First-principles data

DFT (r2SCAN) predicts that K4Cu4AlF15 [P-1, triclinic] has a total magnetic moment per formula unit of 0.00 μB. hybrid DFT (HSE06) gives PtSiO4 [I41md, tetragonal] a total magnetic moment of 0.00 μB per formula unit. r2SCAN+U gives Mn8Sb16O33 [P1, triclinic] a total magnetic moment of 0.00 μB/formula unit. r2SCAN+rVV10 gives yttrium(III) sulfide [Fddd, orthorhombic] a total magnetic moment of 0.00 μB/formula unit. DFT (LDA) predicts that TaCo2Al2 [Fmmm, orthorhombic] (remark: another spin order may be lower) has a total magnetic moment per formula unit of 2.61 μB. r2SCAN+U gives MnAlZrO5 [Cmc21, orthorhombic] (remark: the magnetic order is undecided) a net magnetic moment of 4.0 μB/formula unit. DFT (LDA) gives VAsBr [P3m1, trigonal] (remark: another spin order may be lower) a total magnetic moment per formula unit of 0.68 μB. DFT (LDA) gives Fe2Co3Pt [Cmmm, orthorhombic] (remark: another spin order may be lower) a magnetic moment of 10.58 μB/formula unit. DFT (r2SCAN) gives VP2O7 [P-1, triclinic] (remark: the magnetic order is undecided) a total magnetic moment of 1.0 μB per formula unit. r2SCAN+rVV10 gives LiZnTiWO6 [P-1, triclinic] a net magnetic moment of 0.00 μB per formula unit. rev-vdW-DF2 gives MnSiF6 [P4/mmm] (remark: another spin order may be lower) a total magnetic moment of 4.64 μB/formula unit. DFT (r2SCAN) gives AgPb3 [Pm-3m] a net moment per formula unit of 0.00 μB. r2SCAN+D3 gives zirconium triselenide [P21/m, monoclinic] a net magnetic moment of 0.00 μB per formula unit. DFT (r2SCAN) gives magnesium telluride [F-43m, cubic] a total magnetic moment of 0.00 μB per formula unit. r2SCAN+U gives NiCo2(AsO4)2 [P21/c] (remark: the magnetic order is undecided) a net magnetic moment of 2.00 μB per formula unit. DFT (r2SCAN) predicts that La2PtSi2 [C2/m, monoclinic] (remark: the magnetic order is undecided) has a total spin moment of 0.29 μB per formula unit. DFT (r2SCAN) gives PdHf8Sb4Te8 [R-3m] a total magnetic moment of 0.00 μB per formula unit. DFT (r2SCAN) gives Cu2Be3B [R-3m] a net magnetic moment of 0.00 μB per formula unit. DFT (r2SCAN) predicts that ScNb3S6 [P6322] has a magnetic moment of 0.00 μB/formula unit. DFT (r2SCAN) gives HfMn6GaSn5 [P-6m2] a net moment per formula unit of 0.00 μB. MS0 gives Hf2MoO6 [C2/m, monoclinic] (remark: another spin order may be lower) a total spin moment per formula unit of 2.00 μB. DFT (PBE) gives CsAlGeSe4 [I222, orthorhombic] a net moment of 0.00 μB/formula unit. DFT (r2SCAN) predicts that Sm3NbO7 [Ama2, orthorhombic] (remark: 4f moments left out) has a net magnetic moment of 0.00 μB per formula unit. optB86b-vdW gives Hf3Bi2 [I4/mmm, tetragonal] a total spin moment of 0.00 μB per formula unit.